We ran DFT-r2SCAN on MgScZrN3 (P3m1, trigonal) and found that its net magnetic moment is 0.00 μB per formula unit. We ran DFT-r2SCAN on RhAsS (Pca21, orthorhombic) and found that its magnetic moment per formula unit is 0.00 μB. When Fe2RhAu2 (I4/mmm, tetragonal) is calculated with DFT-r2SCAN, the total magnetic moment is 0.00 μB per formula unit. When YCoGa (Pnma) is calculated with DFT-PBEsol, the M_tot per f.u. is 0.00 μ_B. We ran r2SCAN+rVV10 on tetragonal CaTiO3 and found that its total spin moment is 0.00 μB per formula unit. We ran DFT-HSE06 on VCo3Se6 (R-3, rhombohedral) (remark: another spin order may be lower) and found that its net magnetic moment is 2.03 μB per formula unit. We ran DFT-r2SCAN on Fe2Ag3B (P-3m1) (remark: the magnetic order is undecided) and found that its magnetic moment per formula unit is 4.45 μB. We ran r2SCAN+rVV10 on CaV2W4S12 (P-31m, trigonal) and found that its magnetic moment is 0.00 μB/formula unit.